## uranous oxide in Cmc21
r2SCAN+U results
remark: the magnetic order is undecided
net moment: 2.00 μB/formula unit

## Ti2Cu3 in I4/mmm
HISS results
remark: other calculations of this phase find no net moment
net moment: 2.16 μB/formula unit

## MnPtSeS3 in Pm
r2SCAN+rVV10 results
remark: not the ground state
net moment: 3.0 μB/formula unit

## U2NiCdSn2 in P-6m2
HSE06 hybrid DFT results
remark: another spin order may be lower
net moment: 5.61 μB/formula unit

## MgNiSe2 in Cm
GGA-PBE results
net moment: 0.48 μB/formula unit

## strontium carbodiimide in Pnnm
r2SCAN meta-GGA results
net moment: 0.00 μB/formula unit

## GdCu6O8Cl in Fm-3m
r2SCAN+U results
remark: the magnetic order is undecided
net moment: 3.00 μB/formula unit

## CeHg in Pm-3m
r2SCAN+SOC results
remark: other calculations of this phase find no net moment
net moment: 1.37 μB/formula unit

## RuCuBi2O6 in R3
r2SCAN meta-GGA results
remark: not the ground state
net moment: 3.0 μB/formula unit

## Li2BaMg in Fm-3m
r2SCAN meta-GGA results
net moment: 0.00 μB/formula unit

## SrCa2MoO6 in P21/c
r2SCAN meta-GGA results
net moment: 0.00 μB/formula unit

## Sc3ZrON3 in P4mm
r2SCAN meta-GGA results
net moment: 0.00 μB/formula unit

## Cs3VSe4 in Pnma
r2SCAN+rVV10 results
net moment: 0.00 μB/formula unit

## Cs2CeP2S7 in C2
r2SCAN+rVV10 results
net moment: 1.00 μB/formula unit

## Au2WO4 in P-1
r2SCAN meta-GGA results
net moment: 0.00 μB/formula unit

## (C2H6O)(Cl2) in P2/c
r2SCAN+D4 results
net moment: 0.00 μB/formula unit

## Y2Zr5O13 in P1
PBE0 results
net moment: 0.00 μB/formula unit

## orthorhombic perovskite NaCoF3
r2SCAN meta-GGA results
remark: not the ground state
net moment: 3.0 μB/formula unit

## V4FeSiC2 in I4/mcm
GGA-PBE results
remark: another spin order may be lower
net moment: 2.28 μB/formula unit

## Ca2LaGeN in P4/mmm
r2SCAN meta-GGA results
net moment: 0.00 μB/formula unit

## Na2VBr2Cl2 in Cmmm
r2SCAN+U+rVV10 results
net moment: 0.00 μB/formula unit

## ytterbium tribromide in R-3
r2SCAN+rVV10 results
net moment: 0.00 μB/formula unit

## Bi2MnTiO6 in Pm
r2SCAN+U results
net moment: 0.00 μB/formula unit

## Gd2PdAuSe5 in P21/m
r2SCAN+rVV10 results
remark: the magnetic order is undecided
net moment: 0.00 μB/formula unit

## Cu3SiO4 in I-42m
r2SCAN meta-GGA results
remark: the magnetic order is undecided
net moment: 1.00 μB/formula unit

## iodic anhydride in C2/c
r2SCAN+D4 results
net moment: 0.00 μB/formula unit

## Mn3Be in Fm-3m
r2SCAN meta-GGA results
net moment: 3.8 μB/formula unit

## NiIrZn2Ge in P3m1
r2SCAN meta-GGA results
net moment: 0.00 μB/formula unit

## MoCo in P4/mmm
DFT-LDA results
remark: other calculations of this phase find no net moment
net moment: 1.24 μB/formula unit

## InAlF6 in R-3
GGA-PBE results
net moment: 0.00 μB/formula unit

## Sc2MgGa in P4/mmm
r2SCAN meta-GGA results
net moment: 0.00 μB/formula unit

## Na5(CN2)2(N3) in I4/mmm
r2SCAN meta-GGA results
net moment: 0.00 μB/formula unit